Calculated properties

compound  symmetry  system  theory  remark  result
HfPt3Zn2  P-3m1  -  r²SCAN  -  width of the energy range where the principal components of Re ε differ in sign 0.00 eV; average interband ε₂ between 800 and 2500 nm 41
Ir6Zr3Si5  Pmmn, no. 59  -  r²SCAN  -  4d-projected electron count per Zr site in the occupied bands 3.0; Zr 4d-band center vs. EF (occupied states) -2.86 eV; 5d-projected electron count per Ir site in the occupied bands 8.1; Ir 5d-band center vs. EF (occupied states) -3.81 eV; 3p-projected electron count per Si site in the occupied bands 2.8; Si 3p-band center vs. EF (occupied states) -4.62 eV
F-43m ScPtSb(110) on R-3m RbDyS2(10-14)  -  -  r²SCAN+rVV10 with HSE06 band edges  4f levels left out  valence band offset (film relative to the substrate) 2.23 eV; conduction band offset (film relative to the substrate) -0.13 eV
Na2NiIrO4  P2/m  -  r²SCAN+U  -  convex hull distance ΔE_hull 3 meV atom⁻¹; density 7.01 g cm⁻³; ΔHf (incl. SOC) -1.419 eV atom⁻¹
CoIrHfSc  F-43m, no. 216  -  LDA  -  lowest Γ-point phonon frequency excluding acoustic modes (imaginary reported as negative) 133.3 cm-1
Ra2Ge  Pnma  -  r²SCAN  -  NN Ra–Ge separation 3.45 Å
CaLa2Mg  P4/mmm  -  r²SCAN  -  resistivity–mean free path product along the worst axis 36.6 ×10⁻¹⁶ Ω m²
VTa9O25  I-4, no. 82  -  r²SCAN  -  largest ωLO among the polar modes 1023 cm-1
InAu2AgSr  I-4m2, no. 119  -  r²SCAN  -  DOS(EF) 0.31 per eV per atom
BeCdTe2  I-42d, no. 122  -  r²SCAN+rVV10  -  Bader partial charge averaged over Cd sites 0.59 e; Bader partial charge averaged over Be sites 1.55 e; Bader partial charge averaged over Te sites -1.07 e
wurtz-stannite CdLi2GeO4  -  electron transport  HSE06 with spin–orbit coupling  -  thermoelectric power at 600 K and a carrier density of 1e+18 cm⁻³ -458 μV/K; thermoelectric power at 600 K and a carrier density of 1e+19 cm⁻³ -264 μV/K; thermoelectric power at 600 K and a carrier density of 1e+20 cm⁻³ -100 μV/K
Ni3Mg9Ca  C2/m, no. 12  -  r²SCAN  -  resistivity–mean free path product along the worst axis 18.3 ×10⁻¹⁶ Ω m²